Calculations on I4/mcm V5Si3(110) on top of I4/mmm TiAl3(101), coincidence cell 2 with r²SCAN+rVV10 yield an ideal work of separation (W_sep) of 3.71 J m⁻², a shortest film–substrate distance of 2.37 angstrom and a work function of V5Si3 minus that of TiAl3 of 0.271 eV. Calculations on Nb5Ta11 (Pm, no. 6) with r²SCAN yield a volume per atom of 18.0 Å³/atom. Measurements on SnCdAg2S4 (orthorhombic) find a density of 4.9521 g/cm³ (X-ray density). Measurements on SnCdAg2S4 (phase not stated) find a formation enthalpy of -383.3 kJ/mol (298 K). Calculations on stannite SnCdAg2S4 with r²SCAN+rVV10 yield an energy above the hull (EAH) of 13 meV atom⁻¹, an E_coh of 3.36 eV/atom, a density of 4.94 g cm⁻³ and an E_form (SOC) of -0.430 eV/atom. With r²SCAN+rVV10, we obtain for LaAg2Bi2 (Cmcm) a real part of the dielectric function at 633 nm of 2.6 and a dielectric loss factor ε″ at 633 nm wavelength of 18.